Computed values

Task: estimate the PBEsol against the same mixture relaxed again result for trigonal Ti2C (dititanium carbide) in P-3m1, no. 164 (compare: mixture).
Answer: PBEsol decomposition energy ΔE_decomp (compound minus competing-phase mixture) 56 meV/atom